Computed values

Ba2LaTaO6 in R-3, uniaxially strained by +1.6% along [1-100] by PBEsol (remark: doubtful: the cells may differ in a second way, such as a distortion that only some of them made, so their differences needn't come from the stated change) => lowest optical phonon frequency at Γ (imaginary shown as negative) 72.19 cm⁻¹